## rhombohedral C3SSe3Y8 (R-3m, no. 166)
DFT-r2SCAN results
interband imaginary permittivity ε″ at 3 eV: 5.8
interband imaginary permittivity ε″ at 5 eV: 7.3

## Zr2PdGe2 (P4/mbm)
DFT-r2SCAN results
interband imaginary permittivity ε″ at 0.5 eV: 37
interband imaginary permittivity ε″ at 0.75 eV: 36
interband imaginary permittivity ε″ at 1 eV: 38
interband imaginary permittivity ε″ at 1.25 eV: 31
interband imaginary permittivity ε″ at 1.5 eV: 23
interband imaginary permittivity ε″ at 2 eV: 16

## rhombohedral MgPd8Y3 (R3m, no. 160)
DFT-r2SCAN results
interband imaginary permittivity ε″ at 3 eV: 11
interband imaginary permittivity ε″ at 5 eV: 6.8

## TiVMoPt (F-43m)
DFT-r2SCAN results
interband imaginary permittivity ε″ at 0.5 eV: 56
interband imaginary permittivity ε″ at 0.75 eV: 50
interband imaginary permittivity ε″ at 1 eV: 31
interband imaginary permittivity ε″ at 1.25 eV: 30
interband imaginary permittivity ε″ at 1.5 eV: 44
interband imaginary permittivity ε″ at 2 eV: 39

## tetragonal Cr2Si2Th (I4/mmm, no. 139)
DFT-r2SCAN results
interband imaginary permittivity ε″ at 0.5 eV: 15
interband imaginary permittivity ε″ at 0.75 eV: 8.3
interband imaginary permittivity ε″ at 1 eV: 13
interband imaginary permittivity ε″ at 1.25 eV: 23
interband imaginary permittivity ε″ at 1.5 eV: 20
interband imaginary permittivity ε″ at 2 eV: 23

## tetragonal AlBaMg (I4/mmm, no. 139)
DFT-r2SCAN results
interband imaginary permittivity ε″ at 3 eV: 8.9
interband imaginary permittivity ε″ at 5 eV: 3.6

## rhombohedral CaLa3Pt3 (R-3, no. 148)
DFT-r2SCAN results
interband imaginary permittivity ε″ at 3 eV: 8.9
interband imaginary permittivity ε″ at 5 eV: 7.4

## monoclinic Bi2La4SbTe (P2/m, no. 10)
r2SCAN+rVV10 results
interband imaginary permittivity ε″ at 3 eV: 11
interband imaginary permittivity ε″ at 5 eV: 10

## monoclinic In3MgNi (P2_1/m, no. 11)
DFT-r2SCAN results
interband imaginary permittivity ε″ at 0.5 eV: 62
interband imaginary permittivity ε″ at 0.75 eV: 58
interband imaginary permittivity ε″ at 1 eV: 65
interband imaginary permittivity ε″ at 1.25 eV: 47
interband imaginary permittivity ε″ at 1.5 eV: 40
interband imaginary permittivity ε″ at 2 eV: 25

## rhombohedral CuInO3 (R3m, no. 160)
DFT-r2SCAN results
interband imaginary permittivity ε″ at 3 eV: 6.7
interband imaginary permittivity ε″ at 5 eV: 2.8

## rhombohedral Au2Mg4Rh (R-3m, no. 166)
DFT-r2SCAN results
interband imaginary permittivity ε″ at 0.5 eV: 44
interband imaginary permittivity ε″ at 0.75 eV: 42
interband imaginary permittivity ε″ at 1 eV: 28
interband imaginary permittivity ε″ at 1.25 eV: 23
interband imaginary permittivity ε″ at 1.5 eV: 25
interband imaginary permittivity ε″ at 2 eV: 18

## cubic FeHfNiZr (F-43m, no. 216)
DFT-r2SCAN results
interband imaginary permittivity ε″ at 0.5 eV: 62
interband imaginary permittivity ε″ at 0.75 eV: 42
interband imaginary permittivity ε″ at 1 eV: 34
interband imaginary permittivity ε″ at 1.25 eV: 23
interband imaginary permittivity ε″ at 1.5 eV: 17
interband imaginary permittivity ε″ at 2 eV: 18

## orthorhombic As2CaPd (Cmcm, no. 63)
DFT-r2SCAN results
interband imaginary permittivity ε″ at 0.5 eV: 7.1
interband imaginary permittivity ε″ at 0.75 eV: 4.2
interband imaginary permittivity ε″ at 1 eV: 10
interband imaginary permittivity ε″ at 1.25 eV: 17
interband imaginary permittivity ε″ at 1.5 eV: 14
interband imaginary permittivity ε″ at 2 eV: 12

## tetragonal NiPdPtTi (I-4m2, no. 119)
DFT-r2SCAN results
interband imaginary permittivity ε″ at 0.5 eV: 43
interband imaginary permittivity ε″ at 0.75 eV: 29
interband imaginary permittivity ε″ at 1 eV: 25
interband imaginary permittivity ε″ at 1.25 eV: 22
interband imaginary permittivity ε″ at 1.5 eV: 21
interband imaginary permittivity ε″ at 2 eV: 36

## tetragonal Ca2Ge3Pt4Sc (P-4m2, no. 115)
DFT-r2SCAN results
interband imaginary permittivity ε″ at 3 eV: 10
interband imaginary permittivity ε″ at 5 eV: 7.6

## tetragonal InSr4Zn3 (I4/mmm, no. 139)
DFT-r2SCAN results
interband imaginary permittivity ε″ at 0.5 eV: 76
interband imaginary permittivity ε″ at 0.75 eV: 45
interband imaginary permittivity ε″ at 1 eV: 21
interband imaginary permittivity ε″ at 1.25 eV: 13
interband imaginary permittivity ε″ at 1.5 eV: 12
interband imaginary permittivity ε″ at 2 eV: 12

## hexagonal B4LaTa (P6/mmm, no. 191)
DFT-r2SCAN results
interband imaginary permittivity ε″ at 3 eV: 15
interband imaginary permittivity ε″ at 5 eV: 11

## monoclinic Ir3Ti2Zn2 (C2/m, no. 12)
DFT-r2SCAN results
interband imaginary permittivity ε″ at 3 eV: 25
interband imaginary permittivity ε″ at 5 eV: 12

## tetragonal Ni15Sn4Ti (P4/mmm, no. 123)
DFT-r2SCAN results
interband imaginary permittivity ε″ at 0.5 eV: 49
interband imaginary permittivity ε″ at 0.75 eV: 69
interband imaginary permittivity ε″ at 1 eV: 74
interband imaginary permittivity ε″ at 1.25 eV: 68
interband imaginary permittivity ε″ at 1.5 eV: 44
interband imaginary permittivity ε″ at 2 eV: 22

## FeNi2Ga3 (P4/mmm)
DFT-r2SCAN results
interband imaginary permittivity ε″ at 0.5 eV: 83
interband imaginary permittivity ε″ at 0.75 eV: 51
interband imaginary permittivity ε″ at 1 eV: 34
interband imaginary permittivity ε″ at 1.25 eV: 25
interband imaginary permittivity ε″ at 1.5 eV: 21
interband imaginary permittivity ε″ at 2 eV: 17

## tetragonal BiPd2Ti (P4/mmm, no. 123)
DFT-r2SCAN results
interband imaginary permittivity ε″ at 3 eV: 15
interband imaginary permittivity ε″ at 5 eV: 12

## trigonal Si2Te3 (P-31m, no. 162)
r2SCAN+rVV10 results
interband imaginary permittivity ε″ at 0.5 eV: 5.6
interband imaginary permittivity ε″ at 0.75 eV: 6.4
interband imaginary permittivity ε″ at 1 eV: 3.1
interband imaginary permittivity ε″ at 1.25 eV: 3.4
interband imaginary permittivity ε″ at 1.5 eV: 5.3
interband imaginary permittivity ε″ at 2 eV: 8.2

## tetragonal CuGa5Ti4 (P4/m, no. 83)
DFT-r2SCAN results
interband imaginary permittivity ε″ at 0.5 eV: 60
interband imaginary permittivity ε″ at 0.75 eV: 41
interband imaginary permittivity ε″ at 1 eV: 31
interband imaginary permittivity ε″ at 1.25 eV: 30
interband imaginary permittivity ε″ at 1.5 eV: 26
interband imaginary permittivity ε″ at 2 eV: 20

## tetragonal Pd12Sn3Ti (P4/mmm, no. 123)
DFT-r2SCAN results
interband imaginary permittivity ε″ at 0.5 eV: 49
interband imaginary permittivity ε″ at 0.75 eV: 45
interband imaginary permittivity ε″ at 1 eV: 45
interband imaginary permittivity ε″ at 1.25 eV: 53
interband imaginary permittivity ε″ at 1.5 eV: 46
interband imaginary permittivity ε″ at 2 eV: 37